Simulation summary

crystal  space group  functional  result
PtCuGaMg  F4̄3m  r²SCAN  unit cell volume (Z = 4) 231.6 Å³; volume per atom 14.47 Å³
delafossite AgScO2  R-3m  r²SCAN  unit cell volume (hexagonal axes) 165.4 Å³; number of formula units Z 3
Ca₂Mn₃AgGe₄  C222  HSE06  unit cell volume (20 atoms) 409.9 Å³
CaY₂Au₂AgIn₃  Imm2  GGA-PBEsol  unit cell volume 805.6 Å³; number of formula units Z 4; volume per atom 22.38 Å³
GeSi₂C₂Sn  P3m1  r2SCAN-L  unit cell volume (6 atoms) 93.93 Å³
HgSO₄  I4̄  r2SCANh  unit cell volume (Z = 2) 174.8 Å³
Ca₂CuO₃  Immm  SevenNet-l3i5 (machine-learned potential)  unit cell volume 153.7 Å³; number of atoms in the cell 12
Cu₂CdSiS₄  I4̄2m  PET-OMAD-S (machine-learned potential)  unit cell volume 298.3 Å³; number of formula units Z 2
ScPdGa  Pnma  r²SCAN  unit cell volume 206.9 Å³; number of formula units Z 4
CeNiAl  P-62m  HSE06  unit cell volume (9 atoms) 162.1 Å³
SnGeSeTe  P4/mmm  r²SCAN  unit cell volume 110.0 Å³; number of formula units Z 1
Rb₂Au₂SeTe  Amm2  r²SCAN  unit cell volume 431.1 Å³; number of atoms in the cell 12
perovskite YGaO3  Pnma  r2SCAN+rVV10  unit cell volume 217.8 Å³; number of formula units Z 4
α-YbH₂  -  r²SCAN  unit cell volume 131.5 Å³; number of formula units Z 4
ScTiRh₂SbTe  P4̄m2  r²SCAN  unit cell volume (Z = 1) 118.7 Å³
Na₂O  Pnma  revPBE+D3  unit cell volume (Z = 4) 158.1 Å³; volume per atom 13.18 Å³
CaZrNi₂Sb₂  R3m  LDA  unit cell volume (hexagonal axes) 340.5 Å³; number of formula units Z 3
Cu₃AsTe₄  I4̄2m  r2SCAN+rVV10  unit cell volume 417.6 Å³; number of formula units Z 2; volume per atom 26.10 Å³
Ti₂CrN  P6₃/mmc  GGA-PBEsol  unit cell volume 95.89 Å³; number of formula units Z 2
Sc₂Cu₂Si₃  Cmcm  r²SCAN  unit cell volume (28 atoms) 429.0 Å³
CuBiSCl₂  Cmcm  optB88-vdW  unit cell volume 449.2 Å³; number of formula units Z 4
NaSbF₆  Fm3̄m  GGA-PBE  unit cell volume (Z = 4) 614.2 Å³; volume per atom 19.19 Å³
CO₂  Ima2  MACE-MPA-0 (machine-learned potential)  unit cell volume 230.2 Å³; number of atoms in the cell 24
hessite (Ag₂Te)  -  GGA-PBEsol  unit cell volume (12 atoms) 261.8 Å³
Fr₂Cu₃O₄  R3̄m  r²SCAN  unit cell volume (hexagonal axes, Z = 3) 536.2 Å³
Ti(SO₄)₂  R3  r²SCAN  unit cell volume (hexagonal axes, Z = 9) 1346 Å³
4H-ZnSe  P63mc  SevenNet-l3i5 (machine-learned potential)  unit cell volume (Z = 4) 189.5 Å³
HfTe₄  P4/mcc  GGA-PBEsol  unit cell volume 300.1 Å³; number of atoms in the cell 10
Ba2Ag8Se7  Pmn21  r²SCAN  unit cell volume (34 atoms) 840.1 Å³
Ba₂PbNbO₆  P4/mmm  r²SCAN  unit cell volume (Z = 1) 157.0 Å³
MgPtIn4  I4/mcm  GGA-PBEsol  unit cell volume (Z = 4) 520.6 Å³
Zn3CdF8  Pm-3m  GGA-PBE  unit cell volume 139.9 Å³; number of atoms in the cell 12